First-principles data

crystal, symmetry, functional, result
Sr2SiGeO6, Fm-3m, MACE-MPA-0 (machine-learned potential), conventional cell volume 428.9 Å³; number of formula units Z 4
CdZnS2 (cadmium zinc sulfide), R3m, PET-OMat-S (machine-learned potential), volume of the unit cell (hexagonal axes) 277.1 Å³; number of atoms in the cell 12; volume per atom 23.09 Å³
SrCu2SnSe4 (strontium copper tin selenide), I-4, r²SCAN, unit cell volume 432.6 Å³; number of atoms in the cell 16
PbGeO2, Cmc21, MACE-MPA-0 (machine-learned potential), unit cell volume (Z = 4) 281.5 Å³; volume per atom 17.59 Å³
VOCl, Pmmn, vdW-DF2, unit cell volume (Z = 2) 105.0 Å³; volume per atom 17.50 Å³
Li7PbSi2 (lithium lead silicide), Cmmm, GGA-PBEsol, volume of the unit cell 310.8 Å³; number of atoms in the cell 20
TaNiSi2 (tantalum nickel silicide), P4/mmm, GGA-PBEsol, cell volume (Z = 1) 52.64 Å³
intermetallic TiMo2, I4/mmm, r²SCAN, unit cell volume (6 atoms) 94.14 Å³
Ba10CaLa, I4/mmm, r2SCAN+SOC, unit cell volume 1436 Å³; number of atoms in the cell 24
GaSb, Pmmn, GGA-PBE, volume of the unit cell 96.76 Å³; number of formula units Z 2
C10H16N4O4, P2_1/c, PET-OMat-S+D3(BJ) (machine-learned potential), cell volume V 628.7 Å³; number of atoms in the cell 68
CsCl-type RuTi, -, vdW-DF-cx, cell volume V (Z = 1) 28.37 Å³
K5In4Br9 (potassium indium bromide), I4/mmm, r2SCAN+rVV10, unit cell volume 1259 Å³; number of atoms in the cell 36
Pb2SbAsTe5, P3m1, optB88-vdW, volume of the unit cell 303.6 Å³; number of atoms in the cell 9
C36H30Br2MnO2P2, P1, r2SCAN+rVV10, unit cell volume (Z = 1) 807.4 Å³; volume per atom 11.06 Å³
HfTe5 (hafnium telluride), Cmcm, vdW-DF3-opt2, unit cell volume 933.6 Å³; number of atoms in the cell 24